Calculated properties

1. Cs$_2$PS$_4$ (space group P2$_1$/m): r2SCAN+rVV10 energy above the convex hull 121 meV atom⁻¹, crystal binding energy relative to isolated atoms 3.40 eV per atom, electronic DOS g(E$_F$) 0.08 per eV per atom, Sommerfeld parameter γ from the bare DOS at E$_F$ 1.33 mJ/(mol K²), mass density 2.88 g/cc